First-principles data

Cu2HgSiSTe2Se [Cm], sheared by +2.4% between the [001] and [010] axes | HSE06 | calculated bandgap 1.08 eV
Mg2VN3 [Cmc2_1], vanadium on the Mg site | r²SCAN with HSE06 band edges (remark: further charges may be stable) | charge-state transition level (+3/+2) referenced to the VBM 1.16 eV | charge-state transition level (+3/+2) under the CBM 1.90 eV | charge-state transition level (+2/+1) referenced to the VBM 1.63 eV | charge-state transition level (+2/+1) under the CBM 1.42 eV
Ge5Si11 [P1], B replacing Ge, Wyck. 1a, frac. coords. 0 0 0 | r²SCAN with HSE06 band edges | charge-state transition level (0/-1) referenced to the VBM 0.03 eV | charge-state transition level (0/-1) under the CBM 1.05 eV
Pd2PbBi [Cm] | r²SCAN | formation enthalpy -0.28 eV per atom
α-Sb2Te3 | HSE06 | calculated E_g (direct) 0.43 eV
(010) Sr2TbRuO6 surface [P2_1/c] | r²SCAN | surface energy per unit area 1.30 J m⁻²
Rb2PdPu3O12 [C2/m] | r²SCAN | unsigned on-site spin magnetic moment (Pd, w/ SOC) 0.33 μB | spin contribution to the total magnetic moment with SOC 3.78 μB per formula unit
Sb2S3 [P2_1/c] | r²SCAN and r²SCAN+rVV10 | ε_inf 8.03 | ionic permittivity 6.52 | refractive index 2.83 | optical birefringence 0.544 | reflectance in the transparent region below the gap 0.229 | electronic dipole polarizability 21.8 Å³ per formula unit [experimental value: Sb2S3 (Pnma): electronic permittivity = 9.5 (along c, 320 K, infrared reflectance); Sb2S3 (amorphous): refractive index = 2.943 (at 800 nm, ellipsometry); Sb2S3 (stibnite, Pnma): size of the birefringence = 0.22 (single crystal, at 656 nm, difference of two measured principal indices)]
Ag2Au3In [Pmmn] | r²SCAN | Fermi-level density of states g(E_F) in the presence of SOC 0.28 per eV per atom
La5Fe3Ga2 [I2_13] | r²SCAN | Fermi-level density of states 0.75 per eV per atom
AlGaN2(0001) with a PdSn3 overlayer | r²SCAN with HSE06 band edges (remark: this method failed its lab check) | Schottky barrier height for electrons 1.47 eV | Schottky barrier height for holes 2.71 eV
Pt5AlGa [P4/mmm] | PET-OMat-S (machine-learned potential) | lowest q = 0 optical phonon frequency ν_opt (minus sign if imaginary) 62.41 cm^-1
Ta5Mn4Ni [P4/mmm], pressure: 4 GPa | r²SCAN-L | near-Fermi-level density of states (DOS, window half-width ≈ 0.2 eV) 0.582 states/eV per atom
Pt2PdIn [P2_1/m] | r²SCAN | reflectance at 450 nm 55 % | reflectance at 550 nm 58 % | reflectance at 633 nm 62 % | reflectance at 650 nm 63 %
Ia-3 Y2O3(110) on Fd-3m Si(110) | r²SCAN+rVV10 with HSE06 band edges | barrier height for holes going from the film to the substrate -3.89 eV | barrier height for electrons going from the substrate to the film 0.676 eV [experimental value: the interface of Si with Y2O3: valence band offset = 1.6 eV (Si's edge is the higher, film, XPS), conduction band offset = 3.3 eV (Y2O3's edge is the higher, film, XPS)]
Tl4Ac3ScS8 [R-3m] | r²SCAN+rVV10 | energy above the hull (EAH) 85 meV per atom | cohesive energy per atom 4.75 eV per atom | theoretical density 6.47 g/cc | ΔE_f with SOC -1.603 eV per atom
BaMnWO6 [P312], under uniaxial strain of -1% in the [11-20] direction | CHGNet 0.3.0 (machine-learned potential) | E_strain 0.381 meV per atom | σ (uniaxial, tension positive) -0.797 GPa
P-62m Pd2Si(10-10) on Cmce BaB2Se6(001) | r²SCAN+rVV10 (remark: this method failed a lab check: work of separation) | separation work 0.779 J m⁻²
KNaAl2O(AsO4)2 [Pnma] | r²SCAN | K RMS displacement per axis at 298 K 0.141 angstrom | Na RMS displacement per axis at 298 K 0.158 angstrom | Al RMS displacement per axis at 298 K 0.076 angstrom | As RMS displacement per axis at 298 K 0.074 angstrom | O RMS displacement per axis at 298 K 0.106 angstrom
BaTi6O13 [P-1] | r²SCAN | bandgap (r2SCAN, SOC not included) 3.14 eV
RbYS2 [R-3m], Rb vacancy | r²SCAN+rVV10 with HSE06 band edges | charge-state transition level (+1/0) referenced to the VBM 0.34 eV | charge-state transition level (+1/0) under the CBM 2.93 eV | charge-state transition level (0/-1) referenced to the VBM 0.41 eV | charge-state transition level (0/-1) under the CBM 2.85 eV
LaPd2Sn [Pnma] | r²SCAN | abs. cross section per particle volume (small sphere in water, 400–700 nm) 17 μm²/μm³ | abs. cross section per particle volume (small sphere in water, 700–1350 nm) 4.4 μm²/μm³
Rb2LiUS4 [P2/m] | r²SCAN+rVV10 | main component V_zz of the EFG tensor at Li 0.033 ×10²¹ V/m² | asymmetry parameter of the electric field gradient at Li 0.69 | magnitude of C_Q(Li) 0.032 MHz | highest pure quadrupole resonance frequency of lithium 0.017 MHz
FeCo2Rh9 [P4/mmm] | r²SCAN | Fermi-level density of states 0.85 per eV per atom